DFT results

When orthorhombic In4Se3 [#58] is calculated with LAK, the conventional cell volume (28 atoms) is 891.0 Å³ and the volume per atom is 31.82 Å³.
When monoclinic K2TeO4 [#14] is calculated with r2SCAN meta-GGA, the volume of the unit cell is 545.7 Å³ and the number of atoms in the cell is 28.
When hexagonal Ti2MoC2Si [#187] is calculated with r2SCAN+D3(BJ)-ATM, the unit-cell volume is 141.4 Å³ and the number of atoms in the cell is 12.
When orthorhombic Sc3IrPd2 [#65] is calculated with r2SCAN meta-GGA, the unit cell volume is 418.3 Å³, the number of atoms in the cell is 24 and the volume per atom is 17.43 Å³.
When GeSe2 [I4/mcm] is calculated with SevenNet-l3i5 (machine-learned potential), the volume of the unit cell is 281.7 Å³ and the number of atoms in the cell is 12.
We ran PET-OMat-S+D3(BJ) (machine-learned potential) on rhombohedral BiSbTeSe2 [#160] and found that its volume of the unit cell (hexagonal axes, Z = 3) is 436.7 Å³.
When Eu4Ir7Rh3B4 [R-3m] is calculated with PBE+U, the volume of the conventional unit cell (hexagonal axes, Z = 3) is 850.5 Å³.
When spinel CoNi2S4 is calculated with r2SCAN meta-GGA, the conventional cell volume (Z = 8) is 810.5 Å³.
We ran HSE06 hybrid DFT on tetragonal Hg2SiTe4 [#82] and found that its volume of the unit cell is 460.3 Å³ and its number of formula units Z is 2.
We ran r2SCAN meta-GGA on monoclinic Y4Nb2In3C3 [#15] and found that its volume of the unit cell is 951.8 Å³ and its number of formula units Z is 4.
When monoclinic RuV2O6 [#14] is calculated with r2SCAN+U, the cell volume V (Z = 4) is 357.5 Å³.
When tetragonal CsGe4Nb16Te16 [#83] is calculated with DFT (PBEsol), the conventional cell volume is 1047 Å³ and the number of atoms in the cell is 37.
When K4Li2AsP [Amm2] is calculated with PET-OMat-S (machine-learned potential), the volume of the unit cell is 481.2 Å³ and the number of formula units Z is 2.
We ran r2SCAN meta-GGA on orthorhombic Sc12Co5Te [#71] and found that its cell volume is 703.4 Å³, its number of atoms in the cell is 36 and its volume per atom is 19.54 Å³.
We ran MACE-MPA-0+D3(BJ) (machine-learned potential) on pyrochlore Pb2Ta2O7 [#227] and found that its volume of the unit cell is 1242 Å³ and its number of formula units Z is 8.
When orthorhombic HgZnTe2 [#33] is calculated with r2SCAN+rVV10, the unit cell volume (16 atoms) is 498.7 Å³ and the volume per atom is 31.17 Å³.
When cubic K2NiCl6 [#225] is calculated with r2SCAN+rVV10, the unit-cell volume is 846.0 Å³ and the number of formula units Z is 4.
When WMoTaC3 [P-6] is calculated with r2SCAN meta-GGA, the unit-cell volume (6 atoms) is 64.38 Å³.
When rhombohedral Zn2SSe [#160] is calculated with Stillinger-Weber (force field), the cell volume (hexagonal axes) is 257.1 Å³, the number of formula units Z is 3 and the volume per atom is 21.43 Å³.
When monoclinic SrYAgSe3 [#11] is calculated with SevenNet-l3i5 (machine-learned potential), the unit-cell volume (12 atoms) is 321.5 Å³.
We ran DFT (PBEsol) on monoclinic Ge2BiSbTe5 [#8] and found that its cell volume (18 atoms) is 548.4 Å³.
We ran PBEsol+U on trigonal Zn2SeTe [#156] and found that its conventional cell volume is 101.1 Å³ and its number of atoms in the cell is 4.
We ran optB86b-vdW on monoclinic PtTeICl [#11] and found that its cell volume V (Z = 2) is 205.3 Å³.
When trigonal Cr2N [#162] is calculated with r2SCAN meta-GGA, the unit cell volume is 92.43 Å³ and the number of atoms in the cell is 9.